First-principles data

compound & space group & functional & result \\
\hline
Ba2Mg(OH)6 & P21/c & r2SCAN + spin-orbit coupling & hole-band spin splitting 0.00 meV; coefficient α of the SOC-induced valence-band spin splitting 0.00 eV Å; conduction-band spin splitting 0.00 meV; spin-splitting coefficient α for conduction electrons 0.00 eV Å \\
Ba7H12Br2 & P-6 & r2SCAN + spin-orbit coupling & hole-band spin splitting 0.00 meV; conduction-band spin splitting 0.00 meV \\
Pb2Te2O7 & Cm & r2SCAN + spin-orbit coupling & hole-band spin splitting 3 meV; conduction-band spin splitting 140 meV \\
C17H13BrClNO & P-1 & r2SCAN + spin-orbit coupling & hole-band spin splitting 0.00 meV; coefficient α of the SOC-induced valence-band spin splitting 0.00 eV Å; conduction-band spin splitting 0.00 meV; spin-splitting coefficient α for conduction electrons 0.00 eV Å \\
Ag2HfF6 (silver hafnium fluoride) & P2_1/c & r2SCAN + spin-orbit coupling & hole-band spin splitting 0.00 meV; coefficient α of the SOC-induced valence-band spin splitting 0.00 eV Å; conduction-band spin splitting 0.00 meV; spin-splitting coefficient α for conduction electrons 0.00 eV Å \\
Hf2ON2 & P1 & r2SCAN + spin-orbit coupling & hole-band spin splitting 10 meV; coefficient α of the SOC-induced valence-band spin splitting 0.11 eV Å; conduction-band spin splitting 0.00 meV; spin-splitting coefficient α for conduction electrons 0.05 eV Å \\
Li3Sc(BO3)2 & P2_1/c & r2SCAN + spin-orbit coupling & hole-band spin splitting 0.00 meV; coefficient α of the SOC-induced valence-band spin splitting 0.00 eV Å; conduction-band spin splitting 0.00 meV; spin-splitting coefficient α for conduction electrons 0.00 eV Å \\
RbNaLiBr3 (rubidium sodium lithium bromide) & C2/m & r2SCAN + spin-orbit coupling & hole-band spin splitting 0.00 meV; coefficient α of the SOC-induced valence-band spin splitting 0.00 eV Å; conduction-band spin splitting 0.00 meV; spin-splitting coefficient α for conduction electrons 0.00 eV Å \\